Sc4ZrN4 in I4/m, tetragonal | r²SCAN with the coupling to phonons | Sommerfeld coefficient γ in r2SCAN, with any correction for spin-orbit coupling 6.82 mJ/(mol K²)
germanium triphosphide in R-3m, rhombohedral, spin-orbit: if heavy | r²SCAN with the coupling to phonons | Sommerfeld coefficient γ in r2SCAN, with any correction for spin-orbit coupling 2.63 mJ/(mol K²)
GaGeO2 in R3m, rhombohedral | r²SCAN with the coupling to phonons | Sommerfeld coefficient γ in r2SCAN, with any correction for spin-orbit coupling 1.65 mJ/(mol K²)
Sc2Hg3In3 in Pmmm, orthorhombic | Eliashberg theory (on r²SCAN's linear response, with PBEsol's spin-orbit correction) | Sommerfeld coefficient γ in r2SCAN, with any correction for spin-orbit coupling 14.71 mJ/(mol K²) | superconducting temperature by anisotropic Eliashberg theory in r2SCAN, with any correction for spin-orbit coupling 0.5 K | electron-phonon coupling λ 0.46 | superconducting temperature by isotropic Eliashberg theory 0.4 K | London penetration depth without defects 48 nm | coherence length without defects in r2SCAN, with any correction for spin-orbit coupling 1314 nm
Sc4ZnAl3 in Im-3m, cubic, spin-orbit: if heavy | r²SCAN with the coupling to phonons | Sommerfeld coefficient γ in r2SCAN, with any correction for spin-orbit coupling 9.38 mJ/(mol K²)
YMo2Al4 in I4/mmm | r²SCAN with the coupling to phonons | Sommerfeld coefficient γ in r2SCAN, with any correction for spin-orbit coupling 8.80 mJ/(mol K²)
HfIr2Zn in Fm-3m | Eliashberg theory (on r²SCAN's linear response, with PBEsol's spin-orbit correction) | Sommerfeld coefficient γ in r2SCAN, with any correction for spin-orbit coupling 0.75 mJ/(mol K²) | superconducting temperature by anisotropic Eliashberg theory in r2SCAN, with any correction for spin-orbit coupling 0.0 K | electron-phonon coupling λ in r2SCAN, with any correction for spin-orbit coupling 0.05 | superconducting temperature by isotropic Eliashberg theory in r2SCAN, with any correction for spin-orbit coupling 0.0 K | product of λ and the phonons' mean square energy 10.8 meV² | logarithmic mean energy of the phonons that couple in r2SCAN, with any correction for spin-orbit coupling 12.4 meV
Li10BaMg2 in Fmmm, orthorhombic | r²SCAN with the coupling to phonons | Sommerfeld coefficient γ in r2SCAN, with any correction for spin-orbit coupling 22.00 mJ/(mol K²)
Zr2NbC3 in P63/mmc, hexagonal, spin-orbit: if heavy | r²SCAN with the coupling to phonons | Sommerfeld coefficient γ in r2SCAN, with any correction for spin-orbit coupling 16.84 mJ/(mol K²)
Y3HfN4 in Cmmm, orthorhombic | Eliashberg theory (on r²SCAN's linear response, with PBEsol's spin-orbit correction) | Sommerfeld coefficient γ in r2SCAN, with any correction for spin-orbit coupling 3.66 mJ/(mol K²) | superconducting temperature by anisotropic Eliashberg theory in r2SCAN, with any correction for spin-orbit coupling 0.4 K | electron-phonon coupling λ 0.33 | superconducting temperature by isotropic Eliashberg theory in r2SCAN, with any correction for spin-orbit coupling 0.1 K | London penetration depth without defects in r2SCAN, with any correction for spin-orbit coupling 46 nm | coherence length without defects in r2SCAN, with any correction for spin-orbit coupling 8775 nm
ScTe4 in P4/mcc, tetragonal | Eliashberg theory (on r²SCAN's linear response, with PBEsol's spin-orbit correction) | Sommerfeld coefficient γ in r2SCAN, with any correction for spin-orbit coupling 8.28 mJ/(mol K²) | superconducting temperature by anisotropic Eliashberg theory in r2SCAN, with any correction for spin-orbit coupling 2.2 K | electron-phonon coupling λ 0.65 | superconducting temperature by isotropic Eliashberg theory in r2SCAN, with any correction for spin-orbit coupling 2.1 K | London penetration depth without defects in r2SCAN, with any correction for spin-orbit coupling 88 nm | coherence length without defects in r2SCAN, with any correction for spin-orbit coupling 193 nm
Sc5AsSe5 in C2/m, monoclinic | r²SCAN with the coupling to phonons | Sommerfeld coefficient γ in r2SCAN, with any correction for spin-orbit coupling 10.93 mJ/(mol K²)